First-principles data

Task: estimate the DFT (PBEsol) result for rhombohedral FeNi [R-3m, no. 166].
Answer: unit cell volume (hexagonal axes, 6 atoms) 65.19 Å³

Q: What does PBE+U give for hexagonal AlNi8Gd3 [P63/mmc, no. 194]?
A: The unit cell volume (24 atoms) is 361.7 Å³.

Task: estimate the PET-OMat-S (machine-learned potential) result for rhombohedral ordered Sn0.5Ge0.5 [R-3m, no. 166].
Answer: unit cell volume (hexagonal axes, 12 atoms) 364.7 Å³

Task: estimate the r2SCAN meta-GGA result for monoclinic Ba5Si2N6 [C2/c, no. 15].
Answer: unit cell volume (Z = 4) 1001 Å³